First-principles data

When GeBi2Sb2S7 in P3m1, no. 156 is calculated with rev-vdW-DF2, the unit cell volume (12 atoms) is 291.3 Å³.
We ran HISS on RhPdIn2 in Fm-3m, no. 225 and found that its unit cell volume is 267.3 Å³ and its number of formula units Z is 4.